Simulation summary

crystal  symmetry  system  theory  remark  result  expt.
La<sub>2</sub>Pd<sub>9</sub>Bi intermetallic  P4/mmm  -  r2SCAN  -  interband ε2 (0.5 eV) 49; interband ε2 (0.75 eV) 31; interband ε2 (1 eV) 31; interband ε2 (1.25 eV) 23; interband ε2 (1.5 eV) 17; interband ε2 (2 eV) 22  -
HfRhIrAl intermetallic  F-43m  -  r2SCAN  -  colour CIELAB (L*) 73; colour CIELAB (a*) 1; colour CIELAB (b*) 16; colour CIELAB (C*) 16  -
Ge<sub>2</sub>N<sub>3</sub>Na  Cmc2<sub>1</sub>  -  the study of doping limits (r2SCAN+rVV10, against HSE06's band edges)  -  n-type doping limit below the conduction-band bottom -0.28 eV; p-type doping limit above the valence-band top 0.93 eV  -
magnesium zinc iridium oxide (MgZn<sub>2</sub>IrO<sub>6</sub>)  R3  -  r2SCAN and HSE06  -  electronic permittivity 6.85; ionic permittivity 16.3; refractive index 2.62; birefringence 0.114; reflectance below the gap 0.200; electronic polarisability 16.5 Å³ per formula unit  -
Al<sub>2</sub>Ge<sub>3</sub>N<sub>4</sub>  Cmc2<sub>1</sub>  -  r2SCAN  -  volume 13.2 Å³/atom  -
Br<sub>5</sub>Cl<sub>2</sub>Cs<sub>3</sub>Mg<sub>2</sub>  I4/mmm  -  r2SCAN+rVV10  -  field gradient Vzz (Mg) -0.59 ×10²¹ V/m²; field gradient's asymmetry (Mg) 0.00; quadrupole coupling size (Mg) 2.86 MHz; highest NQR line (Mg) 0.859 MHz; field gradient Vzz (Cl) 4.93 ×10²¹ V/m²; field gradient's asymmetry (Cl) 0.00  -
manganese(II) fluorosulfate (MnS<sub>2</sub>O<sub>6</sub>F<sub>2</sub>)  P-3  two-dimensional crystal, 2-layer-thick film  r2SCAN+rVV10  -  cleavage energy 0.20 J/m2  -
ZnTe(110) [F-43m]/InGaAs<sub>2</sub>(100) [P-4m2] [zincblende (110)] junction, fit 3  -  -  r2SCAN+rVV10  -  work of separation 0.47 J/m²; shortest distance across 2.38 Å; interface dipole -0.13 eV  -
Nb<sub>4</sub>V<sub>3</sub>Mn<sub>11</sub> intermetallic  P-3m1  (10-10) slab  r2SCAN  -  surface energy 2.13 J/m2  -
magnesium telluride (MgTe)  R3m  -  r2SCAN  -  density 3.739 g/cm³; mean distance to the nearest neighbour 2.797 Å; lattice constant a 4.572 Å; lattice constant c 33.54 Å; mean distance from the Te site to its 4 nearest neighbours 2.798 Å  MgTe (wurtzite, P63mc): density 3.85 g/cm³
ordered CdTe<sub>0.875</sub>Se<sub>0.125</sub>  F-43m  Se<sub>Cd</sub> center, site multiplicity 16, Wyckoff letter e, coordinates 0.13 0.13 0.13  r2SCAN+rVV10 with HSE06 band edges  further charges may be stable  transition level above valence band (+2/+1) 0.09 eV; transition level below conduction band (+2/+1) 1.30 eV; transition level above valence band (+1/0) 0.30 eV; transition level below conduction band (+1/0) 1.10 eV  -
Y<sub>2</sub>Ag<sub>6</sub>Al intermetallic  C2/m  -  PBEsol  -  volume 19.6 Å³/atom  -